We ran HSE06 on antisite Zn on the Ba sublattice (Zn_Ba) in trigonal Nb2ZnBa3O9 (space group P-3m1) (2d position, fractional coordinates 1/3, 2/3, 0.34) and found that its (3+/2+) charge transition level above the VBM is 0.61 eV, its (3+/2+) charge transition level below the CBM is 3.74 eV, its (2+/0) charge transition level above the VBM is 0.85 eV and its (2+/0) charge transition level below the CBM is 3.50 eV.

We ran HSE06 on Zr replacing Bi (Zr_Bi) in ε-Bi2O3 and found that its (+/0) charge transition level above the VBM is 3.26 eV and its (+/0) charge transition level below the CBM is 0.01 eV.

When antisite Ga on the Zn sublattice (Ga_Zn) in defect chalcopyrite Ga2ZnTe4 (space group I-4) is calculated with HSE06 (remark: further charges may be stable), the (+/-) charge transition level above the VBM is 1.62 eV and the (+/-) charge transition level below the CBM is 0.18 eV.

When Cl on O's site in cubic BaZrO3 (space group Pm-3m) is calculated with r2SCAN with HSE06 band edges (remark: further charges may be stable), the (+/0) charge transition level above the VBM is 4.69 eV and the (+/0) charge transition level below the CBM is 0.00 eV.

When F replacing O (F_O) in rhombohedral TlCdN3O6 (space group R3) (at (0.0, 0.77, 0.29) on the 9b Wyckoff position) is calculated with r2SCAN with HSE06 band edges (remark: further charges may be stable), the (+/0) charge transition level above the VBM is 1.06 eV and the (+/0) charge transition level below the CBM is 2.79 eV.

We ran r2SCAN+rVV10 with HSE06 band edges on antisite Zn on the Te sublattice (Zn_Te) in tetragonal ZnMgTe2 (space group P-4m2) and found that its (2+/+) charge transition level above the VBM is 0.90 eV, its (2+/+) charge transition level below the CBM is 1.64 eV, its (+/0) charge transition level above the VBM is 1.23 eV, its (+/0) charge transition level below the CBM is 1.31 eV, its (0/-) charge transition level above the VBM is 1.79 eV and its (0/-) charge transition level below the CBM is 0.75 eV.

We ran r2SCAN+rVV10 with HSE06 band edges on N on Se's site in Sr4Se3S (space group P4/mmm) (site 2g at 0 0 0.25) and found that its (+/0) charge transition level above the VBM is 0.38 eV, its (+/0) charge transition level below the CBM is 2.72 eV, its (0/-) charge transition level above the VBM is 1.46 eV and its (0/-) charge transition level below the CBM is 1.64 eV.

When Tb on Hg's site in HgRh2Se4 (space group Fd-3m) is calculated with HSE06 (remark: further charges may be stable; 4f levels left out), the (+/0) charge transition level above the VBM is 0.94 eV and the (+/0) charge transition level below the CBM is 0.01 eV.

When F replacing Te (F_Te) in orthorhombic CoGeTe (space group Pbca) is calculated with r2SCAN with HSE06 band edges, the (+/0) charge transition level above the VBM is 0.21 eV and the (+/0) charge transition level below the CBM is 0.58 eV.

We ran HSE06 on a vacant Ca site (Va_Ca) in perovskite ZrCaS3 (remark: further charges may be stable) and found that its (4+/2+) charge transition level above the VBM is 0.27 eV, its (4+/2+) charge transition level below the CBM is 1.76 eV, its (2+/2-) charge transition level above the VBM is 0.82 eV and its (2+/2-) charge transition level below the CBM is 1.21 eV.

We ran r2SCAN+rVV10 with HSE06 band edges on N replacing Te (N_Te) in wurtzite ZnTe and found that its (0/-) charge transition level above the VBM is 0.09 eV and its (0/-) charge transition level below the CBM is 2.26 eV.

When antisite Cd on the Cu sublattice (Cd_Cu) in stannite-type CdCu2SiTe4 is calculated with HSE06, the (+/0) charge transition level above the VBM is 1.27 eV and the (+/0) charge transition level below the CBM is 0.02 eV.

We ran r2SCAN+rVV10 with HSE06 band edges on Se vacancy in Zn3TeSe2 (space group Cc) (site 4a at 0.39 0.42 0.13) (remark: further charges may be stable) and found that its (2+/0) charge transition level above the VBM is 0.94 eV and its (2+/0) charge transition level below the CBM is 1.34 eV.

When Er replacing Ca (Er_Ca) in monoclinic Ca6Sb2AsP (space group P21/c) (Wyckoff position 4e at (0.37, 0.05, 0.25)) is calculated with HSE06 (remark: 4f levels left out), the (+/0) charge transition level above the VBM is 1.66 eV and the (+/0) charge transition level below the CBM is 0.03 eV.

When Zn vacancy in clinopyroxene CaZnGe2O6 (space group C2/c) is calculated with HSE06, the (2+/+) charge transition level above the VBM is 1.09 eV and the (2+/+) charge transition level below the CBM is 3.41 eV.

When F replacing O (F_O) in orthorhombic Cs2O2 (space group Immm) is calculated with DD-RSH-CAM (remark: further charges may be stable), the (0/-) charge transition level above the VBM is 3.30 eV and the (0/-) charge transition level below the CBM is 2.01 eV.